{"formula": "CrTeSe", "sg": "P3m1", "xc": "r2SCAN+rVV10", "unit cell volume [Å³]": 70.08, "number of formula units Z": 1}
{"formula": "AlMo3N5", "sg": "Cmc21", "xc": "r2SCAN", "cell volume [Å³]": 733.0, "number of formula units Z": 8}
{"formula": "Sc5Ni2Si", "sg": "I4/mcm", "xc": "r2SCAN", "unit cell volume [Å³]": 593.3, "number of formula units Z": 4}
{"formula": "Mn16CoNi3Bi8", "sg": "P422", "xc": "r2SCAN", "unit cell volume (28 atoms) [Å³]": 536.8}
{"formula": "TlCu2SbS4", "sg": "C222_1", "xc": "HSE06", "unit cell volume (32 atoms) [Å³]": 708.8}
{"formula": "ZnPb2SnO5", "sg": "P3m1", "xc": "rev-vdW-DF2", "unit cell volume (9 atoms) [Å³]": 144.0, "volume per atom [Å³]": 16.00}
{"formula": "ordered scheelite-type Bi3FeMo2O12", "xc": "r2SCAN", "unit cell volume (Z = 4) [Å³]": 995.0, "volume per atom [Å³]": 13.82}
{"formula": "MgCd5S3Se3", "sg": "P3m1", "xc": "PBEsol", "unit cell volume (12 atoms) [Å³]": 312.3, "volume per atom [Å³]": 26.03}